Calculated properties

Task: estimate the HSE06 hybrid DFT result for a S substitutional on C in 4H-SiC in P6_3mc, no. 186.
Answer: total spin moment for q = +2 0 Bohr magnetons, total spin moment for q = +1 1 Bohr magnetons and total spin moment for q = 0 0 Bohr magnetons

Q: What does r²SCAN+rVV10 give for ordered KBr0.625Cl0.375 in R-3m, no. 166?
A: The principal EFG component Vzz at the Cl site is 0.38 ×10²¹ V/m², the electric field gradient asymmetry η at the chlorine nucleus is 0.93, the unsigned quadrupole coupling constant (QCC) of Cl is 0.757 MHz and the maximum chlorine nuclear quadrupole resonance (NQR) frequency is 0.430 MHz.

Task: estimate the r2SCAN meta-GGA result for LaTaO4 in Cmc2_1, no. 36.
Answer: largest electro-optic tensor element rij 14.5 pm/V, largest product of the cubed refractive index and the Pockels coefficient 149 pm/V and maximum n³r/ε with ε along the applied field 3.60 pm/V

Task: estimate the r²SCAN shifted to the HSE06 gap result for Er3NiGaS7 in P6_3, no. 173.
Answer: n∞ 2.50, electronic contribution to the dielectric constant 6.25, n at 589 nm 2.63, zero-frequency electronic birefringence Δn(0) 0.050, optical birefringence at 589 nm 0.080 and Abbe value 13

Task: estimate the HSE06 hybrid DFT result for Ca3Ni2O7 in Cmc2_1, no. 36.
Answer: hole DOS effective mass 1.6 m_0 and 300 K effective density of valence-band states NV 5.2e+19 cm⁻³

Q: What does r2SCAN meta-GGA give for K2(O2)F2 in P2_1/c, no. 14?
A: The convex hull distance ΔE_hull is 53 meV atom⁻¹, the cohesive energy is 3.43 eV/atom and the mass density is 2.14 g/cm^3.

Task: estimate the r2SCAN meta-GGA result for Sc3RuC4 in C2/m.
Answer: interband ε2 at 3 eV 14 and interband ε2 at 5 eV 7.9

Q: What does r2SCAN meta-GGA give for La5Ge6 in Cmmm?
A: The shear modulus G is 36.4 GPa, the modulus of elasticity in tension is 92.7 GPa, the ν is 0.27, the mass density is 6.52 g/cm^3, the modulus of hydrostatic compression is 67.9 GPa and the universal anisotropy is 1.1.

Q: What does r2SCAN meta-GGA give for Mg3CrH7 in Cmcm?
A: The Bader volume averaged over Mg sites is 6.0 Å³, the Bader volume averaged over Cr sites is 12.2 Å³ and the Bader volume averaged over H sites is 10.1 Å³.

Q: What does PBEsol+DMFT at 600 K with a fixed double counting give for Nb2Fe in Pmmm, no. 47 (double counting: fixed, bands: pbesol, kelvin: 600)?
A: The smaller of the magnetic-ion shares of the valence and conduction band edge states in DMFT, taken as 0 when no gap exists or a wide band sets it is 0.00 %.

Q: What does r2SCAN meta-GGA give for FeIrGa in P-62m?
A: The real permittivity ε′ at 633 nm is 0.35 and the Im(ε) at 633 nm is 26.

Task: estimate the r2SCAN meta-GGA result for Au3Si in Pmmn, no. 59.
Answer: ρλ figure of merit along the worst transport axis 18.7 ×10⁻¹⁶ Ω m²